Computed values

| Formula | Space group | Case | Theory | Remark | Result |
|---|---|---|---|---|---|
| fergusonite lutetium tantalate | C2/c, #15 | fluorine-for-oxygen substitution, site 8f at 0.16 0.29 0.66 | r²SCAN with HSE06 band edges | - | zero-phonon transition energy for hole capture by the q = 0 defect 4.39 eV; Franck–Condon shift for hole capture at charge 0 0.99 eV; mean phonon energy ħω for hole capture at q = 0 73 meV; S (Huang–Rhys, lower bound) for h⁺ capture at q = 0 13.5; classical barrier height Eb for nonradiative h⁺ capture at q = 0 2.93 eV; vertical emission energy for radiative hole capture by the 0 state 3.40 eV |
| monoclinic holmium tantalate (HoTaO4) | C2/c, #15 | interstitial tantalum | r²SCAN with HSE06 band edges | - | zero-phonon transition energy for hole capture by the q = +3 defect 2.92 eV; Franck–Condon shift for hole capture at charge +3 0.88 eV; mean phonon energy ħω for hole capture at q = +3 56 meV; S (Huang–Rhys, lower bound) for h⁺ capture at q = +3 15.7; classical barrier height Eb for nonradiative h⁺ capture at q = +3 1.19 eV; vertical emission energy for radiative hole capture by the +3 state 2.04 eV |
| chalcopyrite CuBS2 | - | fluorine-for-sulfur substitution | r²SCAN with HSE06 band edges | - | zero-phonon transition energy for hole capture by the q = 0 defect 1.74 eV; Franck–Condon shift for hole capture at charge 0 0.33 eV; mean phonon energy ħω for hole capture at q = 0 52 meV; S (Huang–Rhys, lower bound) for h⁺ capture at q = 0 6.5; classical barrier height Eb for nonradiative h⁺ capture at q = 0 1.47 eV; vertical emission energy for radiative hole capture by the 0 state 1.41 eV |
| orthorhombic strontium yttrium oxide (SrY2O4) | Cmcm, #63 | strontium vacancy | r²SCAN with HSE06 band edges | further charges may be stable | zero-phonon transition energy for electron capture by the q = -1 defect 3.18 eV; E_rel (e⁻ capture at q = -1) 1.19 eV; mean phonon energy of the q → q − 1 electron-capture transition with q = -1 44 meV; lower-bound Huang-Rhys factor for capture of an electron by the defect with charge -1 27.2; classical NMP barrier (e⁻ capture, initial charge state -1) 0.84 eV; emission peak energy for radiative electron capture in charge state -1 1.99 eV |
| Sr2O(CN2) | R-3m | Mn on Sr's site | r²SCAN with HSE06 band edges | - | zero-phonon transition energy for electron capture by the q = +1 defect 3.29 eV; E_rel (e⁻ capture at q = +1) 1.65 eV; mean phonon energy of the q → q − 1 electron-capture transition with q = +1 56 meV; lower-bound Huang-Rhys factor for capture of an electron by the defect with charge +1 29.7; classical NMP barrier (e⁻ capture, initial charge state +1) 0.40 eV; emission peak energy for radiative electron capture in charge state +1 1.64 eV |
| zircon-type scandium arsenate | I41/amd, #141 | interstitial hydrogen | r²SCAN with HSE06 band edges | further charges may be stable | zero-phonon transition energy for hole capture by the q = -1 defect 4.32 eV; Franck–Condon shift for hole capture at charge -1 2.83 eV; mean phonon energy ħω for hole capture at q = -1 51 meV; S (Huang–Rhys, lower bound) for h⁺ capture at q = -1 55.0; classical barrier height Eb for nonradiative h⁺ capture at q = -1 0.20 eV; vertical emission energy for radiative hole capture by the -1 state 1.49 eV |
| monoclinic arsenic triselenide | P21/c, #14 | interstitial nickel | r²SCAN+rVV10 with HSE06 band edges | further charges may be stable | zero-phonon transition energy for electron capture by the q = +1 defect 1.27 eV; E_rel (e⁻ capture at q = +1) 0.88 eV |
| Ba2BiSbO6 | C2/m | Sb on Bi's site | r²SCAN with HSE06 band edges | further charges may be stable | zero-phonon transition energy for electron capture by the q = +1 defect 1.60 eV; E_rel (e⁻ capture at q = +1) 0.74 eV; mean phonon energy of the q → q − 1 electron-capture transition with q = +1 57 meV; lower-bound Huang-Rhys factor for capture of an electron by the defect with charge +1 13.0; classical NMP barrier (e⁻ capture, initial charge state +1) 0.25 eV; emission peak energy for radiative electron capture in charge state +1 0.86 eV |
| β-boron oxide | - | boron vacancy | r²SCAN with HSE06 band edges | - | zero-phonon transition energy for electron capture by the q = -2 defect 5.70 eV; E_rel (e⁻ capture at q = -2) 1.56 eV; mean phonon energy of the q → q − 1 electron-capture transition with q = -2 128 meV; lower-bound Huang-Rhys factor for capture of an electron by the defect with charge -2 12.2; classical NMP barrier (e⁻ capture, initial charge state -2) 2.76 eV; emission peak energy for radiative electron capture in charge state -2 4.15 eV |
| cubic Cd3MgO4 | P-43m, #215 | oxygen vacancy | r²SCAN with HSE06 band edges | further charges may be stable | zero-phonon transition energy for hole capture by the q = 0 defect 1.20 eV; Franck–Condon shift for hole capture at charge 0 0.42 eV; mean phonon energy ħω for hole capture at q = 0 30 meV; S (Huang–Rhys, lower bound) for h⁺ capture at q = 0 14.2; classical barrier height Eb for nonradiative h⁺ capture at q = 0 0.36 eV; vertical emission energy for radiative hole capture by the 0 state 0.78 eV |
| orthorhombic InBi2AgS5 | Cmc21, #36 | nickel-for-indium substitution | r²SCAN with HSE06 band edges | - | zero-phonon transition energy for hole capture by the q = -2 defect 1.50 eV; classical barrier height Eb for nonradiative h⁺ capture at q = -2 0.07 eV |
| 3C-SiC | F-43m | Ru on Si's site | r²SCAN with HSE06 band edges | - | zero-phonon transition energy for electron capture by the q = +1 defect 1.19 eV; E_rel (e⁻ capture at q = +1) 0.24 eV; mean phonon energy of the q → q − 1 electron-capture transition with q = +1 86 meV; lower-bound Huang-Rhys factor for capture of an electron by the defect with charge +1 2.8; classical NMP barrier (e⁻ capture, initial charge state +1) 0.96 eV; emission peak energy for radiative electron capture in charge state +1 0.96 eV |
| tetragonal Ca4AsPO | I4mm, #107 | carbon-for-phosphorus substitution | r²SCAN with HSE06 band edges | - | zero-phonon transition energy for electron capture by the q = 0 defect 1.05 eV; E_rel (e⁻ capture at q = 0) 0.42 eV; mean phonon energy of the q → q − 1 electron-capture transition with q = 0 32 meV; lower-bound Huang-Rhys factor for capture of an electron by the defect with charge 0 13.1; classical NMP barrier (e⁻ capture, initial charge state 0) 0.24 eV; emission peak energy for radiative electron capture in charge state 0 0.63 eV |
| tetragonal strontium disulfide (SrS2) | I4/mcm, #140 | arsenic-for-sulfur substitution | r²SCAN with HSE06 band edges | - | zero-phonon transition energy for electron capture by the q = 0 defect 1.55 eV; E_rel (e⁻ capture at q = 0) 0.41 eV; mean phonon energy of the q → q − 1 electron-capture transition with q = 0 29 meV; lower-bound Huang-Rhys factor for capture of an electron by the defect with charge 0 14.1; classical NMP barrier (e⁻ capture, initial charge state 0) 0.79 eV; emission peak energy for radiative electron capture in charge state 0 1.14 eV |
| monoclinic palladium diselenide (PdSe2) | P21/c, #14 | iodine-for-selenium substitution | r²SCAN+rVV10 with HSE06 band edges | - | zero-phonon transition energy for electron capture by the q = +1 defect 0.57 eV; E_rel (e⁻ capture at q = +1) 0.20 eV; mean phonon energy of the q → q − 1 electron-capture transition with q = +1 18 meV; lower-bound Huang-Rhys factor for capture of an electron by the defect with charge +1 11.4; classical NMP barrier (e⁻ capture, initial charge state +1) 0.17 eV; emission peak energy for radiative electron capture in charge state +1 0.37 eV |
| wurtzite AlN | P63mc | Pt on Al's site | DD-RSH-CAM | - | zero-phonon transition energy for hole capture by the q = -1 defect 3.42 eV; Franck–Condon shift for hole capture at charge -1 0.60 eV; mean phonon energy ħω for hole capture at q = -1 78 meV; S (Huang–Rhys, lower bound) for h⁺ capture at q = -1 7.7; classical barrier height Eb for nonradiative h⁺ capture at q = -1 3.30 eV; vertical emission energy for radiative hole capture by the -1 state 2.82 eV |